Computed values

* tetragonal TiNb₂CoCu₆ (P4mm, #99): PBEsol cell volume V (Z = 1) 129.8 Å³
* hexagonal Ti₄SnC₂Se (P6̄m2, #187): PET-OMat-S (machine-learned potential) unit-cell volume (Z = 1) 114.4 Å³
* orthorhombic LaCoSi₃ (Fmm2, #42): MACE-MPA-0 (machine-learned potential) cell volume V 339.3 Å³, number of atoms in the cell 20, volume per atom 16.97 Å³
* tetragonal TlAlF₄ (P4/mmm, #123): PET-MAD-S 1.6 (machine-learned potential) unit cell volume (6 atoms) 83.61 Å³
* tetragonal In₂Te₅ (I4/m, #87): PET-OMat-S (machine-learned potential) cell volume V 516.4 Å³, number of atoms in the cell 14, volume per atom 36.88 Å³
* triclinic Ba₃SrCa₂W₂O₁₂ (P1, #1): r2SCAN+rVV10 unit-cell volume (20 atoms) 288.8 Å³, volume per atom 14.44 Å³
* orthorhombic Mg₂CoO₃ (Immm, #71): SevenNet-0 (machine-learned potential) (remark: not the ground state) volume of the unit cell 115.8 Å³, number of atoms in the cell 12
* rhombohedral RbScSSe (R3m, #160): HSE06 unit-cell volume (hexagonal axes, 12 atoms) 311.0 Å³
* AlNbO4 (P-1): PBEsol volume of the unit cell 289.6 Å³, number of atoms in the cell 24
* Zr2PbP (P63/mmc): PET-OMat-S (machine-learned potential) cell volume 175.3 Å³, number of formula units Z 2
* cubic MoPd₇ (Fm3̄m, #225): r2SCAN cell volume V (Z = 4) 477.8 Å³
* orthorhombic CoAu₅In₂ (Pmm2, #25): PBEsol unit cell volume (8 atoms) 136.5 Å³, volume per atom 17.06 Å³
* hexagonal CuSe₂ (P6₃/mmc, #194): MACE-MPA-0 (machine-learned potential) volume of the unit cell (Z = 2) 128.1 Å³
* rhombohedral CaCrF₆ (R3̄, #148): HISS (remark: doubtful: it relaxed to a cell whose proportions differ from the given one's by over 8%) unit cell volume (hexagonal axes) 397.8 Å³, number of atoms in the cell 24
* tetragonal SnF₄ (I4/mmm, #139): r2SCAN+D3(BJ) unit cell volume 127.7 Å³, number of atoms in the cell 10, volume per atom 12.77 Å³
* Ag5In3Bi4 (Pmm2): PBEsol cell volume V (Z = 1) 287.0 Å³